First-principles data

ferroelectric orthorhombic hafnium dioxide, complex formed by a Hf vacancy defect and an interstitial H atom
functional: DFT-r2SCAN
remark: v_Hf can rearrange into a lower defect
E_bind ((Vac(Hf)-H(i))⁻ from Vac(Hf)²⁻ + H(i)⁺, energy released on pairing): 1.83 eV